Simulation summary

According to r2SCAN, LiCa2In in Fm-3m has a conventional cell volume of 459.8 Å³ and a number of formula units Z of 4. According to r2SCAN, NbV₂O₆ (niobium vanadium oxide) in P4₂/mnm, No. 136 has a conventional cell volume (18 atoms) of 189.2 Å³.